HSE06 gives rhombohedral NdCdPO (R$\bar{3}$m) (remark: 4f levels left out) a calculated band gap E$_g$ of 1.93 eV.

WC predicts that PdNiIn4 (P4/mmm) has a calculated band gap E$_g$ of 0.00 eV.

HSE06 predicts that CsNbS3 (Amm2) has a calculated band gap E$_g$ of 1.72 eV.

r2SCAN+rVV10 predicts that monoclinic C$_{10}$H$_6$N$_2$O$_6$Re$_2$ (P2$_1$/m) has a calculated band gap E$_g$ of 2.11 eV.

HSE06 predicts that orthorhombic NbPd$_6$Cu (Amm2) has a calculated band gap E$_g$ of 0.00 eV.

HSE06 predicts that Rb2AgSrCl5 (Cmc21) has a calculated band gap E$_g$ of 4.60 eV.

r2SCAN predicts that tetragonal Ba$_2$Pd$_3$CuGa$_4$ (P$\bar{4}$m2) has a calculated band gap E$_g$ of 0.00 eV.

HSE06 predicts that tetragonal GdYBiO$_2$ (I4mm) has a calculated band gap E$_g$ of 0.00 eV.

vdW-DF3-opt2 gives tetragonal Rb$_2$SrCdSb$_2$ (P$\bar{4}$m2) a calculated band gap E$_g$ of 0.51 eV.

HISS gives hexagonal TaSnSe$_2$ (P$\bar{6}$m2) a calculated band gap E$_g$ of 0.00 eV.

HSE06 gives La3Th3PaO13 (R-3) a calculated band gap E$_g$ of 5.13 eV.

HSE06 predicts that trigonal VTa$_3$CN$_3$ (P3m1) has a calculated band gap E$_g$ of 0.00 eV.

HSE06 predicts that orthorhombic Sr$_3$SiH$_2$ (Cmcm) has a calculated band gap E$_g$ of 0.79 eV.

HSE06 predicts that Fr2TlAlCl6 (Fm-3m) has a calculated band gap E$_g$ of 4.63 eV.

r2SCAN0 gives orthorhombic CsDyCdSe$_3$ (Cmcm) (remark: 4f levels left out) a calculated band gap E$_g$ of 4.09 eV. Experimentally, CsDyCdSe3 (Cmcm) has a band gap of 2.51 eV (single crystal, (001) face).

DD-RSH-CAM with spin-orbit coupling predicts that tetragonal zinc silicon diphosphide (P$\bar{4}$m2) has a calculated band gap E$_g$ of 1.46 eV. Experimentally, ZnSiP2 (chalcopyrite, I-42d) has a band gap of 2.17 eV.